Calculated properties

Task: estimate the r²SCAN result for Ca2MnS3 in P-3m1 (on the lattice of Ca2MgS3).
Answer: θD from elastic constants 433.6 K

Task: estimate the PET-OMat-S (machine-learned potential) result for Sr6SeTeS4 in C2.
Answer: θD from elastic constants 283.7 K

Task: estimate the vdW-DF3-opt2 result for SrBa2Br6 in P-62m.
Answer: θD from elastic constants 187.7 K

Task: estimate the GGA-PBEsol result for PtHf2Si2 in Immm.
Answer: θD from elastic constants 378.4 K

Task: estimate the GGA-PBEsol result for VNbTaN3 in Cm.
Answer: θD from elastic constants 739.1 K

Task: estimate the GGA-PBEsol result for LiHf2N3 in P-3m1.
Answer: θD from elastic constants 451.4 K

Q: What does GGA-PBEsol give for Zr6RuC in P-1?
A: The θD from elastic constants is 342.0 K.

Task: estimate the r²SCAN result for In3BAl2Sb6 in Pmm2.
Answer: θD from elastic constants 249.0 K

Q: What does r²SCAN give for YIrF6 in R-3 (remark: doubtful: it relaxed to a cell whose proportions differ from the given one's by over 8%)?
A: The θD from elastic constants is 226.4 K.

Q: What does PET-OMAD-S (machine-learned potential) give for Al2In3As2Sb3 in R3m?
A: The θD from elastic constants is 228.3 K.